DFT results

PBEsol run on FeAg2CuO4 (space group P2/m), +4.5% shear strain between [010] and [001] finished: density of states within about 0.2 eV of the Fermi level = 0.489 states/eV per atom, spin polarisation near the Fermi level = -52.50 %, largest spin moment on one atom = 1.473 μB, energy relative to the unstrained cell = 1.634 meV/atom, shear stress = 0.988 GPa
HSE06 run on CaZrBi2 (space group No. 166), +2.4% uniaxial deformation along [1-100] finished: density of states within about 0.2 eV of the Fermi level = 0.179 states/eV per atom, mean Fermi velocity = 6.315 10⁵ m/s, energy relative to the unstrained cell = 2.942 meV/atom, uniaxial stress, positive in tension = 1.389 GPa
PBEsol run on MgCdZn4O6, (100) thin film, thickness ≈ 13 Å, indexed as {001} in the underlying tetragonal cell, Ni substituted for the outermost Zn finished: density of states within about 0.2 eV of the Fermi level = 0.214 states/eV per atom, spin polarisation near the Fermi level = -57.05 %, largest spin moment on one atom = 1.445 μB
r2SCAN run on BaGeSi (space group P-6m2) finished: density of states within about 0.2 eV of the Fermi level = 0.556 states/eV per atom, Drude plasma energy (mean over directions) = 4.471 eV, Drude plasma energy (in the basal plane) = 5.119 eV, Drude plasma energy (along c) = 2.750 eV, resistivity times mean free path, ρλ (mean over directions) = 15.98 10⁻¹⁶ Ω m², resistivity times mean free path, ρλ (in the basal plane) = 12.49 10⁻¹⁶ Ω m²
PBEsol run on W3Mo2 (space group No. 69) finished: density of states within about 0.2 eV of the Fermi level = 0.531 states/eV per atom
HSE06 run on Rh2RuAl4 (space group No. 160) (remark: doubtful: the average over energy may be far from the value at the Fermi level itself, and can even change the other way) finished: density of states within about 0.2 eV of the Fermi level = 0.460 states/eV per atom
WC run on MoMnIr2 (space group P4/mmm) finished: density of states within about 0.2 eV of the Fermi level = 0.576 states/eV per atom, mean Fermi velocity = 5.144 10⁵ m/s, spin polarisation near the Fermi level = -13.26 %, largest spin moment on one atom = 1.689 μB
PBEsol run on Au2Ag (space group No. 63), (1 0 0) face, 4.1 Å thick film (remark: doubtful) finished: density of states within about 0.2 eV of the Fermi level = 0.305 states/eV per atom
r2SCAN run on Zr2VAl3 (space group R-3m), +1.2% uniaxial strain along [0001] finished: density of states within about 0.2 eV of the Fermi level = 0.733 states/eV per atom, spin polarisation near the Fermi level = 0.58 %, largest spin moment on one atom = 1.401 μB, energy relative to the unstrained cell = 1.617 meV/atom, uniaxial stress, positive in tension = 2.402 GPa
PBEsol run on Fe5NiGa2 (space group No. 139), biaxially strained by -3% in the (100) plane, cell otherwise fixed finished: density of states within about 0.2 eV of the Fermi level = 0.841 states/eV per atom, spin polarisation near the Fermi level = -12.86 %, largest spin moment on one atom = 2.219 μB, energy relative to the unstrained cell = 32.32 meV/atom, mean in-plane stress, positive in tension = -15.71 GPa
LDA run on CoCrP2 (space group P21/m), (010) surface, 9.2 Å film finished: density of states within about 0.2 eV of the Fermi level = 0.851 states/eV per atom, spin polarisation near the Fermi level = 4.11 %, largest spin moment on one atom = 1.154 μB
HSE06 run on SrCu2 (space group No. 227), using the SrPt2 cell parameters finished: density of states within about 0.2 eV of the Fermi level = 0.397 states/eV per atom